Simulation summary

| Formula | Symmetry | Theory | Result |
|---|---|---|---|
| orthorhombic indium oxybromide (InOBr) | Pmmn, #59 | r2SCAN+rVV10 | NN In–O separation 2.13 Å; NN In–Br separation 2.67 Å |
| orthorhombic MgIr2Ga3 | Cmmm, #65 | DFT-r2SCAN | NN Ir–Ga separation 2.53 Å; NN Mg–Ir separation 2.75 Å |
| monoclinic LaMg3Ag2 | C2/m, #12 | DFT-r2SCAN | nearest-neighbour Ag–Ag distance 2.69 Å; NN Mg–Ag separation 2.70 Å; NN La–Ag separation 3.32 Å |
| Ni13Al2 | P-1 | DFT-r2SCAN | nearest-neighbour Ni–Ni distance 2.42 Å; NN Ni–Al separation 2.44 Å |
| tetragonal Hf2FeCoIr2In2 | P-4m2, #115 | DFT-r2SCAN | NN Co–In separation 2.77 Å; NN Hf–Co separation 2.77 Å; NN Hf–Ir separation 2.77 Å; NN Ir–In separation 2.77 Å; NN Fe–In separation 2.78 Å |
| tetragonal CaMn4Sn6 | I-42m, #121 | DFT-r2SCAN | NN Mn–Sn separation 2.62 Å; NN Ca–Sn separation 3.52 Å |
| hexagonal Y3IrAl3GeSi | P-6, #174 | DFT-r2SCAN | NN Ir–Al separation 2.64 Å; NN Al–Si separation 2.73 Å; NN Al–Ge separation 2.76 Å; NN Y–Ir separation 2.88 Å |
| rhombohedral Pb4Y3BiO14 | R-3m, #166 | DFT-r2SCAN | NN Pb–O separation 2.15 Å; NN Y–O separation 2.30 Å; NN Bi–O separation 2.39 Å |